DFT results

CsKPdH4 in I-4m2, neutral V_H defect, 56-atom host supercell; PBEsol0; calculated energy separation between the highest filled and lowest empty states 2.221 eV; total magnetic moment per cell 1 μB; maximum spin magnetic moment on a single atom 0.361 μB
beta′-MoO3, Cd_Mo defect (4-fold site), 1 of 8 replaced; DD-r2SCANH; calculated energy separation between the highest filled and lowest empty states 1.298 eV; total magnetic moment per cell 4 μB; maximum spin magnetic moment on a single atom 1.188 μB
K3NaCu2As2 in Pm, Pb substituting for Na, 1 in 4; HSE; calculated energy separation between the highest filled and lowest empty states 0.000 eV
Ag6SiSO8 in I41/amd, Nb substituting for Ag (5-fold site), 1 in 12; r2SCAN+D3(BJ) (remark: doubtful: the moment doesn't fit the electron count, so bands are partly filled on this k-mesh); calculated energy separation between the highest filled and lowest empty states 0.000 eV
ordered Mg0.5Hg0.5SnAs2 in I-4, Bi_Sn defect (site 1 of 2), 1 of 8 replaced; HSE; calculated energy separation between the highest filled and lowest empty states 0.000 eV
Cd3ZnSSe3 in P3m1, Bi substituting for Se (site 2 of 3), 1 in 12; AM05 (remark: doubtful: the moment doesn't fit the electron count, so bands are partly filled on this k-mesh); calculated energy separation between the highest filled and lowest empty states 0.000 eV
YInZnS3 in Cmcm, neutral Y-on-Zn antisite, 36-atom cell; HISS; calculated energy separation between the highest filled and lowest empty states 0.812 eV; total magnetic moment per cell 1 μB; maximum spin magnetic moment on a single atom 0.129 μB